Calculations on Ti$_{9}$Mg$_{7}$Cu$_{2}$N$_{18}$ [C2/m] with DFT-r2SCAN yield a cell volume of 700.6 Å³, a number of formula units Z of 2 and a volume per atom of 9.730 Å³.

Calculations on Mg$_{4}$Pb$_{2}$SSe$_{5}$ [P3m1] with DFT-r2SCAN yield a volume of the conventional unit cell of 349.9 Å³ and a number of atoms in the cell of 12.

With PBEsol+U+D3(BJ)-ATM, we obtain for VAsO$_{5}$ [P4/nmm] a cell volume (Z = 2) of 172.2 Å³.

Calculations on CdI2-type MgI$_{2}$ with r²SCAN+rVV10 yield a unit cell volume of 102.8 Å³ and a number of formula units Z of 1.